Calculated properties

DFT-r2SCAN predicts that LaIrPtGe2 (P4/nmm, #129) has an unscreened Drude plasma frequency ħω_p of 3.93 eV, a smallest principal value of unscreened ħω_p of 1.89 eV, a ħω of the lowest plasmon of 13.92 eV, a solar energy absorption of an opaque layer of 47 %, a T_lum (film thickness 10 nm) of 29 % and a width of the energy range where the principal components of Re ε differ in sign of 0.00 eV. DFT-r2SCAN gives Sr2SbI (R-3m, #166) a formation energy from the elements of -1.58 eV per atom. r2SCAN+D3(BJ) predicts that PtSSe (R-3m, #166) (sheared by +3.6% between the [1-100] and [0001] axes) has a lowest zone-centre optic mode frequency (negative when imaginary) of 29.15 cm⁻¹. DFT-r2SCAN predicts that CaRh2B2 (Fddd, #70) has an ε2 at 0.5 eV excluding the intraband (Drude) term of 29, an ε2 at 0.75 eV excluding the intraband (Drude) term of 28, an ε2 at 1 eV excluding the intraband (Drude) term of 25, an ε2 at 1.25 eV excluding the intraband (Drude) term of 25, an ε2 at 1.5 eV excluding the intraband (Drude) term of 16 and an ε2 at 2 eV excluding the intraband (Drude) term of 19. DFT-r2SCAN gives filled skutterudite ThFe4P12 a mean Th on-site force constant of 147 N/m, a mean Fe on-site force constant of 337 N/m and a mean P on-site force constant of 216 N/m. PBEsol+D3(BJ) gives Ag3ScAl2O6 (C2/m, #12) (remark: doubtful) a hole conductivity effective mass (directional harmonic mean) of 2.489 m0. r2SCAN+rVV10 predicts that BaYCl5 (C2/c, #15) has a mean atoms-in-molecules (AIM) basin volume for Ba of 28.4 Å^3, a mean atoms-in-molecules (AIM) basin volume for Y of 13.9 Å^3 and a mean atoms-in-molecules (AIM) basin volume for Cl of 33.1 Å^3. r2SCAN+U predicts that CuTa2O6 (Imm2, #44) has a net magnetic moment μ of 0.00 μB/atom.